First-principles data

According to r2SCAN meta-GGA, GeVS<sub>2</sub> [P6<sub>3</sub>/mmc] has a cell volume of 140.0 Å³ and a number of formula units Z of 2.
At the GGA-PBEsol level, TiMo<sub>3</sub> [P4/nmm] shows a unit-cell volume (8 atoms) of 122.4 Å³.
At the MEAM (force field) level, TiNiAl4 [F222] shows a volume of the conventional unit cell (24 atoms) of 370.7 Å³.
According to r²SCAN+U, Gd3TiO6 [R3] has a unit cell volume (hexagonal axes, Z = 3) of 417.0 Å³ and a volume per atom of 13.90 Å³.
According to GGA-PBEsol, Sc<sub>4</sub>InGaC<sub>2</sub> [P-6m2] has a cell volume of 139.3 Å³ and a number of formula units Z of 1.
According to r2SCAN meta-GGA, HfScW<sub>2</sub>V<sub>2</sub> [Imm2] has a cell volume (12 atoms) of 207.4 Å³.
At the PET-OMAD-S (machine-learned potential) level, Nb<sub>6</sub>AlGa [Pm-3] shows a cell volume V (8 atoms) of 135.3 Å³ and a volume per atom of 16.91 Å³.
According to PBE+D3(BJ), Tl<sub>2</sub>Ga<sub>2</sub>SSe<sub>3</sub> [P3m1] has a unit cell volume of 216.2 Å³, a number of atoms in the cell of 8 and a volume per atom of 27.03 Å³.
According to r²SCAN+rVV10, TlCuO [Cmcm] has a volume of the conventional unit cell (Z = 4) of 215.5 Å³.
At the r2SCAN meta-GGA level, TaVO<sub>5</sub> [Pnma] shows a conventional cell volume (28 atoms) of 462.7 Å³ and a volume per atom of 16.53 Å³.
At the r2SCAN meta-GGA level, Zr<sub>5</sub>Zn<sub>3</sub> [I4/mcm] shows a unit-cell volume (Z = 4) of 635.2 Å³.
At the r2SCAN meta-GGA level, SrTa<sub>2</sub>O<sub>6</sub> [I4/mmm] shows a unit cell volume of 988.6 Å³ and a number of atoms in the cell of 72.
According to r²SCAN+U, Mg<sub>4</sub>Mn<sub>5</sub>(AsO<sub>4</sub>)<sub>6</sub> [P2<sub>1</sub>/c] has a cell volume V (78 atoms) of 982.0 Å³.
At the PET-OMAD-S (machine-learned potential) level, In<sub>5</sub>GaS<sub>8</sub> [I-4] shows a unit cell volume of 646.4 Å³ and a number of formula units Z of 2.
According to r2SCAN meta-GGA, CsKIn<sub>2</sub>Pb<sub>2</sub> [P4mm] has a unit cell volume of 230.8 Å³ and a number of formula units Z of 1.
At the PET-MAD-S 1.6 (machine-learned potential) level, TiNbWAl5 [P4/mmm] shows a cell volume (8 atoms) of 127.6 Å³.